First-principles data

CdTe (F-43m), P migration by the interstitial mechanism, zinc-blende, charge -1; r2SCAN (remark: In r2SCAN, at the highest saddle, a mostly filled level lies 0.28 eV above the host's conduction edge, so with that method's gap the defect may not hold this charge there); migration barrier (in all three dimensions) 0.59 eV
sodium lithium rhodium chloride (Na2LiRhCl6) (R3, #146); r²SCAN shifted to the HSE06 gap; refractive index at long wavelengths 1.77; electronic permittivity 3.14; refractive index at 589 nm 1.82; birefringence at long wavelengths 0.020; birefringence at 589 nm 0.026; Abbe number 22
Ag3AsSe4 (I-42m, #121); r²SCAN+SOC (remark: The undoped crystal's own electrons and holes change the coefficient by 10 μV/K or more up to 10¹⁹ per cm³ at 300 K, up to 10²⁰ at 600 K and up to 10²⁰ at 900 K, and the second set's often at heavier doping and lower temperature too. Those values, of which some even have their sign reversed, hang on the gap, and on giving electrons and holes the same relaxation time. r2SCAN usually makes a gap too narrow. HSE06 gives these bands a gap of 0.56 eV); undoped Seebeck coefficient (300 K) -64 μV/K; undoped Seebeck coefficient (600 K) -56 μV/K; undoped Seebeck coefficient (900 K) -46 μV/K
KNaGdTaO5 (P4/nmm, #129), temp. 300 K; r2SCAN; median free path (heat carriers) 26 nm; median speed (heat carriers) 2.3 km/s; median lifetime (heat carriers) 11 ps